Calculated properties

* FLiNi₄O₄ in No. 139, element: Li: r2SCAN+U energy relative to competing phases after complete removal of lithium 94 meV per atom